First-principles data

rhombohedral MoTeS in R3m, rhombohedral / HSE06 / calculated band-gap energy: 0.94 eV
tetragonal CaRu4Sn6 in I-42m, tetragonal, neutral calcium monovacancy (V_{Ca}), Ca-rich conditions / r²SCAN / formation energy: 3.38 eV
MnPdZn2 in Fm-3m / r²SCAN / ε″ (interband, 3 eV): 9.3 / ε″ (interband, 5 eV): 6.1
trigonal CaCu8Sn3 in P3m1, trigonal / r²SCAN / density of states at the Fermi level with spin-orbit coupling: 0.28 per eV per atom
tetragonal YPd5S in P4/mmm, tetragonal / r²SCAN / resistivity–mean free path product along the worst axis: 23.1 ×10⁻¹⁶ Ω m²
triclinic C7H14ClN10NdO6 in P-1, triclinic, hydrogen monovacancy (V_{H}), 2i site, fractional coordinates 0.48, 0.34, 0.74, in equilibrium with the competing phases the host would decompose into / r²SCAN+rVV10 with HSE06 band edges (remark: further charges may be stable) / E_f(q = 0, E_F = E_VBM): 1.73 eV / E_f(q = -1, E_F = E_VBM): 3.78 eV
CdTe (111)B [F-43m]/Sr2Ge (010) [Pnma] interface / r²SCAN+rVV10 / work of separation W_sep: 1.28 J/m² / shortest film–substrate distance: 2.70 Å / interfacial dipole: 2.42 eV
monoclinic CaIn2F8 in C2/m, monoclinic, indium interstitial (In_{i}), at the chemical potential limit most favorable to the defect / r²SCAN with HSE06 band edges (remark: further charges may be stable) / E_f(q = +3, E_F = E_VBM): -13.34 eV / E_f(q = +2, E_F = E_VBM): -8.75 eV / E_f(q = +1, E_F = E_VBM): -4.33 eV